When Hg₃Sb₂F₁₂ (space group No. 2) is calculated with r²SCAN+D4, the decomposition energy (negative if stable) is 53 meV per atom. We ran DFT (r2SCAN) on Ba₃Sc₂O₅Te (space group No. 123) and found that its decomposition energy (negative if stable) is -6 meV per atom. When Rb₃(PF₆)₂I (space group No. 167) is calculated with r²SCAN+rVV10, the decomposition energy (negative if stable) is 14 meV per atom. When LuSbO4 (space group C2/c) is calculated with DFT (r2SCAN), the decomposition energy (negative if stable) is 43 meV per atom. When Sr₃Mn₂As₂Te₂ (space group No. 166) is calculated with DFT (r2SCAN), the decomposition energy (negative if stable) is 40 meV per atom. We ran r²SCAN+rVV10 on copper monochloride (space group No. 58) and found that its decomposition energy (negative if stable) is 65 meV per atom. When Hf₅CuAu₄ (space group No. 85) is calculated with DFT (PBE), the decomposition energy (negative if stable) is 9 meV per atom. We ran r²SCAN+rVV10 on TcF7 (space group Aea2) and found that its decomposition energy (negative if stable) is 7 meV per atom. When KLa₂I₅ (space group No. 140) is calculated with HSE06+D3, the decomposition energy (negative if stable) is 51 meV per atom. When CaFe₂SnO₆ (space group No. 15) is calculated with DFT (r2SCAN), the decomposition energy (negative if stable) is 19 meV per atom. We ran DFT (r2SCAN) on Na₅Au(CO₃)₃ (space group No. 2) and found that its decomposition energy (negative if stable) is 40 meV per atom. When Ca2BiVO6 (space group Cmc21) is calculated with DFT (r2SCAN), the decomposition energy (negative if stable) is -40 meV per atom. We ran DFT (r2SCAN) on Ba₃Au₂O₆ (space group No. 47) and found that its decomposition energy (negative if stable) is 0 meV per atom. We ran r²SCAN+rVV10 on Ba₂PtTe (space group No. 166) and found that its decomposition energy (negative if stable) is 121 meV per atom. When YMnGe (space group No. 129) is calculated with DFT (r2SCAN), the decomposition energy (negative if stable) is -48 meV per atom and the N(EF) is 0.25 per eV per atom. We ran DFT (r2SCAN) on Mo₄Ni₃Al₅B₄ (space group No. 47) and found that its decomposition energy (negative if stable) is 49 meV per atom and its N(EF) is 0.40 per eV per atom. When Sm₂PaPO₄ (space group No. 166) is calculated with DFT (r2SCAN), the decomposition energy (negative if stable) is 30 meV per atom. When Cs₃Ta₃O₆(BO₃)₂ (space group No. 157) is calculated with DFT (r2SCAN) (remark: with spin-orbit coupling), the decomposition energy (negative if stable) is 41 meV per atom. When RbAu2Br7 (space group P1) is calculated with r²SCAN+rVV10, the decomposition energy (negative if stable) is 30 meV per atom. When Ca₄FeO₅ (space group No. 166) is calculated with r²SCAN+U, the decomposition energy (negative if stable) is 27 meV per atom. When lithium tetrahydroxyborate (space group No. 3) is calculated with r²SCAN+rVV10, the decomposition energy (negative if stable) is 30 meV per atom. When ordered Ba₂Cd₀.₅Zn₀.₅P₂ (space group No. 8) is calculated with r²SCAN+rVV10, the decomposition energy (negative if stable) is 23 meV per atom. We ran DFT (r2SCAN) on TiNb₂ (space group No. 164) and found that its decomposition energy (negative if stable) is 14 meV per atom. When TiGe (space group Pnma) is calculated with DFT (r2SCAN), the decomposition energy (negative if stable) is 36 meV per atom and the N(EF) is 0.22 per eV per atom. When simple cubic elemental phosphorus is calculated with optB86b-vdW, the decomposition energy (negative if stable) is 65 meV per atom. We ran r²SCAN+rVV10 on ordered BaSb₀.₅As₀.₅ (space group No. 19) and found that its decomposition energy (negative if stable) is 33 meV per atom. We ran DFT (r2SCAN) on CaRhCuZn₃ (space group No. 187) and found that its decomposition energy (negative if stable) is 5 meV per atom and its N(EF) is 0.37 per eV per atom. We ran DFT (r2SCAN) on Mn5Ge3N8 (space group P-4) and found that its decomposition energy (negative if stable) is 56 meV per atom and its N(EF) is 0.11 per eV per atom. We ran DFT (r2SCAN) on MnCrVSe₃ (space group No. 9) and found that its decomposition energy (negative if stable) is 52 meV per atom. When CsMnO2 (space group I-42d) is calculated with DFT (r2SCAN), the decomposition energy (negative if stable) is 102 meV per atom and the N(EF) is 0.33 per eV per atom. When P₂Se₂S (space group No. 36) is calculated with vdW-DF3-opt2, the decomposition energy (negative if stable) is 40 meV per atom. When BaSmO(BO₃) (space group No. 187) is calculated with DFT (r2SCAN), the decomposition energy (negative if stable) is 3 meV per atom.